- Ru5Ni in P-6m2: mBEEF cell volume V 77.04 Å³, number of atoms in the cell 6
- trigonal NbS2Se2Sn in P-3m1: rVV10 cell volume V 138.6 Å³, number of atoms in the cell 6, volume per atom 23.10 Å³
- cubic Cs2F6Ni in Fm-3m: r²SCAN+rVV10 cell volume V (36 atoms) 675.0 Å³
- tetragonal F10S9Sm8Sr2 in I4/mmm: DFT (r2SCAN) cell volume V 1021 Å³, number of atoms in the cell 58
- tetragonal InS in I4/mcm: HISS cell volume V 408.7 Å³, number of formula units Z 8, volume per atom 25.55 Å³
- hexagonal AgGeYb in P-62m: vdW-DF-cx cell volume V 179.7 Å³, number of atoms in the cell 9
- tetragonal CaGe2MnPd in I-4m2: DFT-PBEsol cell volume V (10 atoms) 178.6 Å³
- cubic Au4MgSn in F-43m: N12 cell volume V (24 atoms) 471.4 Å³